Computed values

| formula | symmetry | system | measured | theory | remark | result |
|---|---|---|---|---|---|---|
| SrGe$_2$B$_2$O$_8$ | Pnma | - | - | r2SCAN | - | hole effective mass along [010] 11 m₀; a-axis hole effective mass 23 m₀; m*$_h$,∥c 47 m₀ |
| intermetallic LaMg$_2$InGa | I4mm | - | - | r2SCAN | - | gallium electric field gradient (V$_{zz}$) 2.92 ×10²¹ V/m²; Ga-site field-gradient asymmetry parameter 0.00; abs(C$_Q$) for Ga 12.1 MHz; highest Ga NQR frequency 6.04 MHz |
| potassium cerium yttrium selenide K$_3$CeY$_2$Se$_6$ | C2/m | - | - | r2SCAN+rVV10 | - | modulus of rigidity (G) 25.6 GPa; modulus of elasticity in tension 63.4 GPa; Poisson's ratio 0.24; D$_{calc}$ 4.28 g/cm³; bulk modulus (K) 39.9 GPa; A$_U$ 0.62 |
| Na2CsNbO4 | I-42m | -3% biaxial strain in the (001) plane, other dimensions held | - | LDA | - | energy difference ΔE with respect to the unstrained lattice 14.37 meV/atom; mean biaxial stress (tension positive) -4.945 GPa |
| Y2W3Si4 | P21/c | - | - | r2SCAN | - | real part of the dielectric function at 633 nm 5.1; Im(ε) at 633 nm 19 |
| rubidium bismuth chloride RbBiCl$_{14}$ | P1 | - | - | r2SCAN+rVV10 | - | conduction-band effective mass at 6° from the a axis 9.2 m₀; effective electron mass at 9° to the ab-plane normal 19 m₀ |
| PuSbOSe$_2$ | P4/nmm | - | - | r2SCAN+rVV10 | - | magnetization 0.50 T; spin polarization at E$_F$ 69 % |
| beryllium cadmium telluride BeCd$_2$Te$_3$ | Cc | - | - | r2SCAN | - | V/N 30.4 Å3/atom |
| sodium promethium erbium sulfide Na$_4$Pm$_3$ErS$_8$ | R$\bar{3}$m | - | - | HSE06 | 4f levels left out | calculated E$_{gap}$ 3.07 eV |
| intermetallic VFe$_2$Rh | P4/mmm | - | - | r2SCAN | - | N(E$_F$) 0.73 per eV per atom |
| stannic selenide | Pa$\bar{3}$ | - | SnSe2 (P-3m1): formation enthalpy -124.7 kJ/mol (298 K) | SG4 | doubtful: it includes the strain energy of another functional's geometry | formation energy from the elements -0.16 eV atom⁻¹ |
| SrV10O15 | Cmce | - | - | r2SCAN+U | - | bulk modulus B$_0$ 172 GPa |